We ran r²SCAN on Hf2FeZn [P4/mmm] and found that its saturation magnetization is 0.056 T and its spin polarization at the Fermi level is 16 %.
We ran r²SCAN on VCoNi2 [I-4m2] and found that its saturation magnetization is 0.19 T and its spin polarization at the Fermi level is -38 %.
We ran r²SCAN on TaFeIrPt [Pmmm] and found that its saturation magnetization is 0.39 T and its spin polarization at the Fermi level is -48 %.
When Nb2Co7 [Fmmm] is calculated with r²SCAN, the saturation magnetization is 1.03 T and the spin polarization at the Fermi level is -44 %.
We ran r²SCAN on Ca6ZnSi2 [Immm] and found that its saturation magnetization is 0.047 T and its spin polarization at the Fermi level is 46 %.
We ran r2SCAN+U on Mg2Ti7O15 [P2_1/m] and found that its saturation magnetization is 0.084 T and its spin polarization at the Fermi level is 100 %.
We ran r2SCAN+U on Ni2TeO6 [P4_2/mnm] and found that its saturation magnetization is 0.26 T and its spin polarization at the Fermi level is 100 %.
We ran r2SCAN+rVV10 on RbLi2PuI6 [R3] and found that its saturation magnetization is 0.15 T.